Computed values

compound, symmetry, functional, density ρ [g/cm3], energy relative to competing phases [meV/atom], crystal binding energy relative to isolated atoms [eV/atom]
SrLa3SbSe4, "Cm, #8", r2SCAN, 4.95, 67, 5.03